Simulation summary

At the r2SCAN level, CaAg4F7 (P-1) shows a unit cell volume (Z = 1) of 185.4 Å³.
At the PET-OMat-S (machine-learned potential) level, MnCoB2 (P21/m) shows a unit cell volume of 64.29 Å³, a number of formula units Z of 2 and a volume per atom of 8.037 Å³.
According to r2SCAN, CaLaNiIr (#38) has a unit cell volume (Z = 2) of 184.2 Å³ and a volume per atom of 23.03 Å³.
At the PET-MAD-S 1.6+D3(BJ) (machine-learned potential) level, Y3Se2SF3 (#155) shows a volume of the unit cell (hexagonal axes, 27 atoms) of 475.7 Å³.
At the rigid-ion Morse (force field) level, BaAl2SnO6 (P4/mmm) shows a cell volume V (10 atoms) of 107.5 Å³ and a volume per atom of 10.75 Å³.
At the r2SCAN level, MgMnScO4 (#160) shows a unit-cell volume (hexagonal axes) of 236.0 Å³ and a number of formula units Z of 3.
At the r2SCAN+rVV10 level, Cd2SbBr (#122) shows a cell volume V of 545.8 Å³ and a number of formula units Z of 4.
At the B3LYP level, URu2Si2 (I4/mmm) shows a unit cell volume (10 atoms) of 171.9 Å³.
At the r2SCAN level, beta-MnS (F-43m) shows a conventional cell volume of 170.2 Å³ and a number of atoms in the cell of 8.
According to OFR2, HfTaGaC (P-3m1) has a volume of the conventional unit cell of 119.7 Å³ and a number of formula units Z of 2.
At the PET-OMat-S (machine-learned potential) level, Mg2Co2Si3 (#12) shows a unit cell volume (Z = 2) of 195.9 Å³.
According to r2SCAN, gallium vanadate (GaVO4) (#12) has a conventional cell volume (Z = 4) of 272.4 Å³ and a volume per atom of 11.35 Å³.
At the PBE level, Fe2PtB2 (#63) shows a cell volume V of 395.6 Å³ and a number of atoms in the cell of 40.
According to PET-MAD-S 1.6+D3(BJ) (machine-learned potential), FrLuTe2 (#194) has a cell volume V (8 atoms) of 303.5 Å³ and a volume per atom of 37.93 Å³.
According to PET-OMAD-S (machine-learned potential), GeC3 (#115) has a unit cell volume (4 atoms) of 34.09 Å³.
According to PBEsol, Pt3AuSi6 (R-3m) has a unit-cell volume (hexagonal axes) of 488.6 Å³ and a number of formula units Z of 3.
At the r2SCAN level, Sn5GeSe6 (#12) shows a unit cell volume (24 atoms) of 634.9 Å³.
At the mBEEF level, CsCl-type LaZn shows a unit-cell volume (Z = 1) of 52.41 Å³ and a volume per atom of 26.20 Å³.
According to PBEsol, BaSrMn2O6 (#187) (remark: not the ground state) has a cell volume V (10 atoms) of 129.0 Å³ and a volume per atom of 12.90 Å³.
At the AM05 level, scandium niobate (ScNbO4) (#115) shows a unit cell volume (Z = 1) of 62.90 Å³.
According to PET-MAD-S 1.6 (machine-learned potential), Cs2KRhCl6 (#225) has a cell volume V of 1202 Å³ and a number of atoms in the cell of 40.
According to PET-MAD-S 1.6 (machine-learned potential), CuPt-ordered Ga2SbAs (R3m) has a volume of the unit cell (hexagonal axes) of 313.0 Å³, a number of formula units Z of 3 and a volume per atom of 26.09 Å³.
At the r2SCAN+U level, RbMnF4·H2O (C2/c) shows a unit cell volume (72 atoms) of 913.7 Å³.
According to rMS-RPBEl, CdRhNiIn (#216) has a unit cell volume (16 atoms) of 253.1 Å³.